Calculated properties

formula; symmetry; system; theory; remark; result
orthorhombic Ba1 Si1 Sr1; Pnma; -; PBEsol; -; volume 34.5 A^3/atom
orthorhombic ordered Mg0.5Cd0.5Te; Pmn21; Cd self-interstitial, in the growth that favours it most; r2SCAN+rVV10 with HSE06 band edges; further charges may be stable; formation energy for E_F in the middle of the band gap 1.51 eV
tetragonal Br4 Ra1 Rb2; I-42d; -; r2SCAN+rVV10; -; "minimum Ra–Br interatomic distance 3.35 Å; minimum Rb–Br interatomic distance 3.39 Å"
triclinic Ca1 Nb1 O4; P-1; -; r2SCAN shifted to the HSE06 gap; -; "real part of the refractive index at 589 nm with the electric field 35° off the b axis 1.90; n(589 nm) at 44° from the a axis 1.94; n at 589 nm along the indicatrix axis 21° from the crystallographic c axis 2.09"
cubic aluminum nitride; F-43m; -; PBEsol, with the gap widened to HSE06's; -; "electronic dielectric constant with a scissor shift to the HSE06 band gap 4.1; static dielectric constant with the band gap corrected to the HSE06 value 7.6"
tetragonal Ga5 Mo1 Sc2; I4mm; -; r2SCAN; -; "Sc 3d partial density of states at the Fermi level per eV per Sc atom 0.67; Mo 4d partial density of states at the Fermi level per eV per Mo atom 0.81; Ga 4s partial density of states at the Fermi level per eV per Ga atom 0.043; Ga 4p partial density of states at the Fermi level per eV per Ga atom 0.19"
tetragonal Cu1 La1 Sc1 Si2; I-4m2; -; PET-MAD-S 1.6 (machine-learned potential); -; enthalpy of formation -0.68 eV atom⁻¹
tetragonal Ru2 V1 Zr1; P4/mmm; -; HSE06; -; lowest zone-centre optic mode frequency (negative when imaginary) 122.2 1/cm
tetragonal Ge1 Hg1 K2 Se4; I-42m; -; r2SCAN+rVV10; -; "C11 44.9 GPa; C12 15.6 GPa; C13 12.3 GPa; C33 76.9 GPa; C44 10.8 GPa; C66 12.7 GPa"
Pb3CdSSe3; Imm2; +1% biaxial strain in the (001) plane, other dimensions held; rVV10; -; lowest zone-centre optic mode frequency (negative when imaginary) 17.78 1/cm
Mn3B; Pnma; -; r2SCAN; -; incompressibility 104 GPa
hexagonal Co2 Fe2 Ni1 Pt1; P6mm; 1 + 1 superlattice; PBEsol; -; net spin moment 1.54 Bohr magnetons per atom
amorphous Ge28Sb10Se62; -; -; r2SCAN+rVV10; a learned potential made the glass; "volumetric mass density 4.479 g/cm3; tensile modulus 17.075 GPa; average CN 2.650; average bond length 2.449 Å; formation energy -0.191 eV atom⁻¹"
tetragonal ordered InSb0.5P0.5; P-4m2; (001) face, terminated by Sb over In and, on the other side, terminated by In over P; r2SCAN+rVV10; -; "avg. surface energy γ_s 0.88 J m-2; average of the principal surface stresses (mean of both faces, tension positive) 1.0 N/m"
tetragonal Al2 Bi1 Te4; P4/nnc; -; r2SCAN+rVV10; -; "distance to the convex hull 0.0 meV/atom; energy of cohesion 3.33 eV atom⁻¹; ρ_calc 5.50 g/cm3; ΔE_f with SOC -0.439 eV atom⁻¹"
orthorhombic Ba4 Cu3 Pt1; Pmm2; -; r2SCAN; -; "C11 45.1 GPa; C12 11.9 GPa; C13 16.9 GPa; C22 46.4 GPa; C23 15.2 GPa; C33 17.5 GPa"